DFT results

trigonal BaPdSbO6 [#149], (11-20) surface, film 5.3 angstroms in thickness by DFT-HSE06 (remark: doubtful: it includes the strain energy of another functional's geometry) → surface energy 0.94 J/m²
cubic BaSrSi [#216], (110) surface, film 8.2 angstroms in thickness by MS-B86bl (remark: doubtful: it includes the strain energy of another functional's geometry) → surface energy 0.50 J/m²
tetragonal Pu2Ni2In [#127], (100) surface, film 14.2 angstroms in thickness by MACE-MPA-0 (machine-learned potential) (remark: not the ground state) → surface energy 1.17 J/m²
CaF2-type PtGa2, (110) surface, outermost layer PtGa2, subsurface PtGa2 by DFT-r2SCAN → surface energy 1.13 J/m²
trigonal Zn8Ti12N9 [#147], (0001) surface by DFT-r2SCAN → surface energy 0.67 J/m²
TaCo5Al4 [P4/mmm], (101) surface, 8.2 Å film by PBEsol+SOC (remark: doubtful: it includes the strain energy of another functional's geometry) → surface energy 3.17 J/m²
monoclinic SrMg11Ag [#12], (010) surface, outermost layer a half-occupied layer of Mg, subsurface 2 Mg and 2 Mg by DFT-r2SCAN → surface energy 0.84 J/m²
tetragonal SrCa2Au3 [#123], (101) surface, film 6.9 angstroms in thickness by DFT-HSE06 (remark: doubtful: it includes the strain energy of another functional's geometry) → surface energy 0.69 J/m²
hexagonal Ti3Co2Al3 [#189], (10-10) surface, film 5.8 angstroms in thickness by PET-OMat-S (machine-learned potential) → surface energy 2.18 J/m²
Ba2AuP [I41/amd], (101) surface by r2SCAN+rVV10 → surface energy 0.49 J/m²
tetragonal Ba2Gd2O5 [#99], (100) surface by DFT-r2SCAN → surface energy 0.72 J/m²
cubic FeCoRuSi [#216], (211) surface by r2SCAN+rVV10 → surface energy 2.92 J/m²
monoclinic SrFe2(SeO3)4 [#10], (10-1) surface by r2SCAN+U (remark: may be polar) → surface energy 0.60 J/m²
cubic Mn3Ga [#221], (100) surface by DFT-r2SCAN → surface energy 1.60 J/m²
CdZnGe2P4 [I-4], (103) surface by r2SCAN+rVV10 (remark: may be polar) → surface energy 0.99 J/m²
triclinic BGGS [#1], (100) surface by DFT-r2SCAN (remark: may be polar) → surface energy 0.56 J/m²